Within r2SCAN, the barium gallium tin oxide Ba$_{3}$Ga$_{2}$SnO$_{8}$ (P$\bar{3}$m1) is found to have an electron occupation of the 5s subshell per tin atom of 0.6, a normalized first moment of the occupied Sn 5s projected density of states about the VBM of -7.09 eV, an electron occupation of the 5p subshell per tin atom of 0.9, a normalized first moment of the occupied Sn 5p projected density of states about the VBM of -4.38 eV, an electron occupation of the 2p subshell per oxygen atom of 5.2 and a normalized first moment of the occupied O 2p projected density of states about the VBM of -1.86 eV.
Phosphorus at the silicon position (P$_\text{Si}$) in zircon-type HfSiO$_{4}$ was studied in HSE06 (remark: some electrons of P_Si(-5) may be the host's own; P_Si(-5) may not be converged), where its metastable (−4/−5) thermodynamic transition level above the valence band edge equals 6.52 eV and its metastable (−4/−5) thermodynamic transition level below the conduction band edge equals 0.72 eV.
O8 Se2 V1 Y1 (Aem2) was studied in r2SCAN + SOC, where its valence-band spin-splitting energy equals 0.00 meV and its CB spin splitting equals 0.00 meV.
Na$_{2}$O (110)/La$_{2}$Zr$_{2}$O$_{7}$ (110) was studied in r2SCAN+rVV10, where its work of separation equals 1.24 J/m², its shortest interfacial contact distance equals 2.09 Å and its interface dipole potential equals -0.72 eV.
Niobium at the aluminum position (Nb$_\text{Al}$) in intermetallic V$_{3}$Al (Pm$\bar{3}$n) (with 25% niobium) was studied in r2SCAN, where its electronic density of states near the Fermi level (within about 0.4 eV) equals 1.199 states/eV per atom.
La3Ag3Bi4 (I-43d) (temperature: 900, bands: hse06, carriers: holes, doping: 19) was studied in AMSET without the carriers' screening of phonons (r2SCAN's bands fitted to HSE06's, with spin-orbit coupling), where its AMSET-predicted Seebeck coefficient α at n$_{h}$ = 10¹⁹ cm⁻³ and T = 900 K equals 92 μV K⁻¹, its maximum p-type power factor at 900 K from AMSET equals 45.0 μW/(cm K²), its peak thermoelectric power factor (PF) for holes along the most favorable axis calculated with AMSET at 900 K equals 45.0 μW/(cm K²), its AMSET peak σS² along the most favorable axis divided by σS² along the least favorable axis at equal p-type doping and 900 K equals 1.0 and its maximum p-type thermoelectric figure of merit at 900 K (assumed κ$_{L}$) equals 1.87.
Cr1 Sb1 Te1 (P2$_{1}$3) was studied in r2SCAN shifted to the HSE06 gap, where its n$_{∞}$ equals 4.19, its high-frequency dielectric constant ε$_{∞}$ equals 17.5, its RI at 589 nm equals 4.96, its threshold energy for direct absorption of 1 per micrometer equals 1.08 eV, its computed energy difference ΔE (absorption onset minus band gap) equals 0.32 eV and its threshold energy for direct absorption of 10 per micrometer equals 1.53 eV.
Within PBEsol+DMFT, the vanadium lead bromide VPb$_{2}$Br$_{6}$ (C2/m) (at the lattice parameters of VPb$_{2}$I$_{6}$) is found to have a long-time d-shell moment in the paramagnet (maximum over sites) of 2.993 Bohr magnetons and a maximum instantaneous local moment of a d shell of 3.061 Bohr magnetons.
amorphous Si63Zn25Al12 oxide was studied in r2SCAN+rVV10 (remark: a learned potential made the glass), where its density equals 2.86 g cm⁻³.
MgPd2Ag (P4/mmm) was studied in r2SCAN, where its electric field gradient V$_{zz}$ at Mg equals -0.48 ×10²¹ V/m², its η$_{Q}$(Mg) equals 0.00, its magnitude of the Mg quadrupole coupling constant equals 2.33 MHz, its max. NQR freq. (Mg) equals 0.700 MHz, its electric field gradient V$_{zz}$ at Pd equals -6.34 ×10²¹ V/m² and its η$_{Q}$(Pd) equals 0.57.
Within r2SCAN, CmCo$_{2}$ (I4$_{1}$/amd) is found to have a density of 12.75 g cm⁻³, a formation energy ΔE$_{cp}$ relative to the most competing phases of 12 meV per atom, an atomisation energy per atom of 4.46 eV/atom and a total density of states (TDOS) at E$_{F}$ of 0.61 per eV per atom.
Within r2SCAN, the lead tantalum selenide PbTaSe$_{2}$ (P$\bar{6}$m2) is found to have a plasma energy of 4.35 eV, a √⟨v_F²⟩ of 6.32 ×10⁵ m/s, a λ × ρ$_{0}$ of 19.9 ×10⁻¹⁶ Ω m², a lowest plasma frequency ω$_{p}$ of 2.52 eV, an ω$_{p}$,max of 5.02 eV and a resistivity × MFP along the best axis of 15.1 ×10⁻¹⁶ Ω m².
Within r2SCAN+rVV10, I2 La2 S1 (R$\bar{3}$m) is found to have an intensity reflection coefficient at 450 nm of 14 %, an intensity reflection coefficient at 550 nm of 24 %, an intensity reflection coefficient at 633 nm of 23 % and an intensity reflection coefficient at 650 nm of 23 %.
Within r2SCAN, Cs2NpNb3O12 (R-3m) is found to have an electron occupation of the 5p subshell per cesium atom of 6.0, a normalized first moment of the occupied Cs 5p projected density of states about the VBM of -6.45 eV, an electron occupation of the 6d subshell per neptunium atom of 1.7, a normalized first moment of the occupied Np 6d projected density of states about the VBM of -3.69 eV, an electron occupation of the 5f subshell per neptunium atom of 3.5 and a normalized first moment of the occupied Np 5f projected density of states about the VBM of -2.41 eV.
the potassium lutetium boride K$_{3}$LuB$_{24}$ (Amm2) was studied in r2SCAN, where its absorption cross section per unit volume of a small sphere in water from 400 to 700 nm equals 6.8 μm²/μm³ and its absorption cross section per unit volume of a small sphere in water from 700 to 1350 nm equals 20 μm²/μm³.
WH (P63/mmc) (-3% biaxial strain in the (0001) plane) was studied in PBEsol, where its minimum optical phonon frequency ω$_{min}$ at the Γ point (imaginary modes negative) equals 149.8 cm^-1.